Computed values

DFT (r2SCAN) predicts that monoclinic Ba$_6$In$_2$O [P2$_1$/c] has an electrons per atom (filled shells, Ba 5p) of 5.9, a band centre from the Fermi level (filled shells, Ba 5p) of -14.28 eV, an electrons per atom (filled shells, In 5s) of 1.7, a band centre from the Fermi level (filled shells, In 5s) of -4.67 eV, an electrons per atom (filled shells, In 5p) of 3.4 and a band centre from the Fermi level (filled shells, In 5p) of -0.56 eV.

hybrid DFT (HSE06) predicts that a Br dopant on a S site in monoclinic zinc phosphorus trisulfide [C2/m] (on the 8j site with fractional coordinates 0.25, 0.33, 0.25) has a transition level above valence band (+1/-1) of 1.80 eV and a transition level below conduction band (+1/-1) of 1.38 eV.

r2SCAN+rVV10 shifted to the HSE06 gap gives Rb3AcPu2S6 [C2/m] a refractive index at long wavelengths of 2.08, an electronic permittivity of 4.33, a refractive index at 589 nm of 2.17, a birefringence at long wavelengths of 0.156, a birefringence at 589 nm of 0.214 and an onset of direct absorption at 1 per μm of 2.72 eV.

r2SCAN+rVV10 predicts that amorphous SnO$_2$-In$_2$O$_3$-SiO$_2$-Ga$_2$O$_3$ (27.7 mol% SiO$_2$, 17 mol% In$_2$O$_3$ and 8.8 mol% Ga$_2$O$_3$, balance SnO$_2$) (remark: a learned potential made the glass) has a Cahill-Pohl minimum thermal conductivity at 300 K of 0.96 W/(m K), a Cahill-Pohl minimum thermal conductivity at high temperature of 1.1 W/(m K), a longitudinal speed of sound of 5.16 km/s and a transverse speed of sound of 2.73 km/s.

BEEF-vdW gives K3SmAs2S8 [C2/c] a lattice constant a of 10.628 Å, a lattice constant b of 19.273 Å, a lattice constant c of 9.022 Å and a cell angle β of 117.13 degrees.

r2SCAN+rVV10 predicts that triclinic C$_{34}$H$_{24}$N$_6$O$_{10}$Zn$_2$ [P$\bar{1}$] has a bulk modulus of 18 GPa.

DFT (r2SCAN) predicts that the (0 0 1) facet of orthorhombic Ca$_2$Al$_2$Sn$_2$O$_9$ [Pbcn] has a surface energy of 1.45 J/m².

r2SCAN+U gives Mg2MnWO6 [P21/c] a mean electron mass of 2.00 electron masses.